Sr3Ge2Si2 (space group Immm)
functional: DFT (r2SCAN)
germanium electric field gradient (Vzz): -10.4 ×10²¹ V/m²
(Vxx − Vyy)/Vzz at the Ge site: 0.37
abs(CQ) for Ge: 49.2 MHz
highest NQR transition frequency for Ge: 8.12 MHz
silicon electric field gradient (Vzz): -3.92 ×10²¹ V/m²
(Vxx − Vyy)/Vzz at the Si site: 0.17